Computed values

TaCo6Al [No. 187], neutral antisite Ta on the Co sublattice (site 1 of 2), 24-atom cell, from the pure elements
functional: DFT-PBEsol
E_f: 0.3 eV

MgSiAsP [Cc], neutral Mg vacancy, Mg-rich
functional: DFT-r2SCAN
E_f: 4.0 eV